Simulation summary

Task: estimate the r2SCAN result for Mn₃PbO₆ (R3, No. 146).
Answer: formation energy -1.82 eV per atom

Task: estimate the r2SCAN+rVV10 result for aluminium antimonate (AlSbO₄) (I4̄, No. 82).
Answer: formation energy -2.04 eV per atom

Task: estimate the r2SCAN result for LaBe2Al (R-3m).
Answer: formation energy -0.10 eV per atom

Q: What does r2SCAN give for Pd2CoNiGe2Si2 (Pm) (1 + 1 superlattice) (remark: doubtful: it includes the strain energy of another functional's geometry)?
A: The formation energy is -0.32 eV per atom.

Q: What does r2SCAN+rVV10 give for In₃Sb₂As (I4̄m2, No. 119)?
A: The formation energy is -0.24 eV per atom.

Q: What does r2SCAN give for PtBa₂H₆ (I4/mmm, No. 139)?
A: The formation energy is -0.59 eV per atom.

Task: estimate the r2SCAN+U result for CsFeS₂O₈ (P3̄m1, No. 164).
Answer: formation energy -1.77 eV per atom

Task: estimate the r2SCAN+rVV10 result for 2Ha-tantalum(IV) selenide.
Answer: formation energy -0.93 eV per atom